Calculated properties

LiMgAs (F-43m) by SCAN → unit cell volume 232.5 Å³, number of atoms in the cell 12
tetragonal Fr2TaAt6 (I4/mmm) by r2SCAN+rVV10 → unit cell volume 829.8 Å³, number of atoms in the cell 18, volume per atom 46.10 Å³